Simulation summary

Task: estimate the r2SCAN+rVV10 result for Tl(0001)/1L-SnS.
Answer: energy per unit area to separate the interface into unrelaxed slabs 0.501 J/m2, interlayer distance 3.11 Å, contact work function 3.61 eV and vacuum level shift on adding the 2D layer 0.126 eV

Q: What does r2SCAN+rVV10 give for Au(111)/1L-SnS?
A: The energy per unit area to separate the interface into unrelaxed slabs is 0.908 J/m2, the interlayer distance is 2.67 Å, the contact work function is 5.26 eV and the vacuum level shift on adding the 2D layer is -0.921 eV.

Task: estimate the r2SCAN+rVV10 result for VS2/1L-GaS.
Answer: energy per unit area to separate the interface into unrelaxed slabs 0.253 J/m2, interlayer distance 3.355 Å, contact work function 5.679 eV and vacuum level shift on adding the 2D layer -0.221 eV

Task: estimate the r2SCAN+rVV10 result for Cu(111)/1L-MoSSe (S side down).
Answer: energy per unit area to separate the interface into unrelaxed slabs 0.980 J/m2, interlayer distance 2.33 Å, contact work function 5.03 eV and vacuum level shift on adding the 2D layer -0.969 eV